Q: What does r2SCAN+rVV10 give for BaSr5Te6 (C2/m)?
A: The E_form is -2.0 eV/atom.

Task: estimate the r2SCAN+U result for Zn2NiAsO6 (C2/c).
Answer: E_form -1.5 eV/atom

Q: What does HSE06 give for Cr2Ga (I4/mmm)?
A: The E_form is 0.6 eV/atom.

Q: What does vdW-DF2 give for AgZnCl3 (Cmc21)?
A: The E_form is -1.1 eV/atom.

Q: What does MS-B86bl give for Pb2CdSnTe4 (Imm2) (remark: doubtful: it includes the strain energy of another functional's geometry)?
A: The E_form is -0.3 eV/atom.

Q: What does HSE06 give for Ba2Ag (I4/mcm)?
A: The E_form is -0.1 eV/atom.

Task: estimate the r2SCAN result for CsSc3O5 (Amm2).
Answer: E_form -3.4 eV/atom

Q: What does rVV10 give for Sn2BiSb3Te8 (R3m)?
A: The E_form is -0.2 eV/atom.

Q: What does PBEsol give for TiCuCoAl (F-43m)?
A: The E_form is -0.4 eV/atom.

Q: What does r2SCAN give for Sc6RhCu5 (Cmmm)?
A: The E_form is -0.4 eV/atom.

Q: What does r2SCAN give for ordered Hf0.875Zr0.125O2 (I-4m2)?
A: The E_form is -3.7 eV/atom.

Q: What does r2SCAN give for C8H7NO2 (P21) (remark: doubtful: it includes the strain energy of another functional's geometry)?
A: The E_form is -0.3 eV/atom.

Task: estimate the r2SCAN+rVV10 result for Ba2ThI8 (C2/m).
Answer: E_form -1.7 eV/atom

Q: What does r2SCAN+rVV10 give for TmPaS4 (P2/m)?
A: The E_form is -2.0 eV/atom.

Q: What does r2SCAN+rVV10 give for KPSe2S (Immm)?
A: The E_form is -0.7 eV/atom.

Task: estimate the r2SCAN+rVV10 result for Pt3ZnO6 (Cmmm) (remark: doubtful: it includes the strain energy of another functional's geometry).
Answer: E_form -0.9 eV/atom

Task: estimate the rev-vdW-DF2 result for BaSn2 (P-3m1).
Answer: E_form -0.7 eV/atom

Task: estimate the MACE-MPA-0 (a learned potential that was trained on PBE), at its own relaxed structure and not DFT's result for B1 SrS.
Answer: E_form -2.1 eV/atom
Experimentally, SrS (Fm-3m) has a formation enthalpy of -468.6 kJ/mol.

Task: estimate the r2SCAN result for ZrTiV2Si2 (P4mm).
Answer: E_form -0.7 eV/atom

Q: What does r2SCAN+U+rVV10 give for Fr2MoBr6 (Fm-3m)?
A: The E_form is -1.4 eV/atom.

Task: estimate the PBEsol result for RbY3Hf2O9 (P21/m).
Answer: E_form -3.4 eV/atom

Task: estimate the HSE06 result for ZrSnSe2Te2 (P-3m1) (remark: doubtful: it includes the strain energy of another functional's geometry).
Answer: E_form -0.7 eV/atom

Q: What does LDA give for ordered Mg0.5Cd0.5 (R-3m)?
A: The E_form is -0.1 eV/atom.
As measured, Mg0.5Cd0.5 (B19, Pmma) has a formation enthalpy of -0.085 eV/atom.

Task: estimate the LAK result for A15 Mo3Si (Pm-3n).
Answer: E_form -0.3 eV/atom
As measured, it has a formation enthalpy of -125.2 kJ/mol (single crystal, 298 K).

Q: What does r2SCAN give for K2RuO4 (Pnma)?
A: The E_form is -1.5 eV/atom.

Task: estimate the r2SCAN result for RbH2I3O9 (P1).
Answer: E_form -0.7 eV/atom

Q: What does AM05 give for Cu4Zn2SiGeSe5S3 (P1) (remark: doubtful: it includes the strain energy of another functional's geometry)?
A: The E_form is -0.4 eV/atom.

Task: estimate the SCAN+rVV10 result for Cd2HgBeTe4 (Cm) (remark: doubtful: it includes the strain energy of another functional's geometry).
Answer: E_form -0.3 eV/atom

Q: What does r2SCANh give for UWO6 (R-3)?
A: The E_form is -2.7 eV/atom.

Q: What does r2SCAN+rVV10 give for MnIn15Sb8P8 (C2)?
A: The E_form is -0.2 eV/atom.

Task: estimate the HSE06 result for Mg2PbHg9S6Te6 (Cm) (remark: doubtful: it includes the strain energy of another functional's geometry).
Answer: E_form -0.3 eV/atom

Q: What does r2SCAN give for Pd5AlSe (P4/mmm)?
A: The E_form is -0.5 eV/atom.